First-principles data

r2SCAN gives the (112) surface plane of tetragonal Cs<sub>6</sub>O [I4/mmm] a workfunction of 1.67 eV.
HSE06 gives a (001) film of Pd8Al (about 8 Å thick, with Si for the outermost Al) a workfunction of 5.02 eV.
r2SCAN predicts that the (110) surface plane of cubic PtHg<sub>4</sub> [Im-3m] has a workfunction of 3.99 eV.
HSE06 predicts that the (0001) surface plane of hexagonal Ca<sub>3</sub>WN<sub>3</sub> [P6<sub>3</sub>/m] (12.5 Å thick film) has a workfunction of 2.81 eV.
r2SCAN gives the (10-1) surface plane of monoclinic ordered NiGe<sub>0.25</sub>Si<sub>0.75</sub> [Pm] (Si-terminated, with Si and Ni beneath) a workfunction of 5.10 eV.
r2SCAN gives a (001) thin film of FeCo<sub>6</sub>Ni<sub>2</sub> (approximately 10 Å thick, indexed in the ordered unit cell, with Mn on the outermost Co sites) a workfunction of 4.28 eV.
r2SCAN gives the (201) surface plane of orthorhombic LiYB<sub>4</sub> [Cmmm] a workfunction of 2.62 eV.
Measurements on Si (Fd-3m) find a work function of 4.7 eV (single crystal, (110) face, clean reconstructed surface). r2SCAN gives the (110) surface of Si [Ia-3] (ending in Si over 2 Si) a workfunction of 4.75 eV.